| formula | symmetry | functional | remark | imaginary refractive index (589 nm) |
|---|---|---|---|---|
| Ir1 Ti1 | Pmma | WC | doubtful | 3.625 |